Calculated properties

At the r2SCAN+rVV10 level, the MgBr2 (0001)/Si3Ge (210) [diamond structure (310)] interface shows a work of separation W_sep of 0.131 J/m2, a minimum distance across the interface d_min of 3.29 Å and an interfacial dipole of -0.250 eV.